Computed values

Within r2SCAN fit to orders, spinel cadmium chromium sulfide (transition: Curie) is found to have a mean-field Curie temperature by the fit to orders of 242 K, a magnon bandwidth by the fit to orders of 65 meV and a spin-wave stiffness by the fit to orders of 45 meV Å².